First-principles data

## cubic PbTiO3 (space group Pm-3m)
revPBE results
cell volume V: 63.49 Å³
number of formula units Z: 1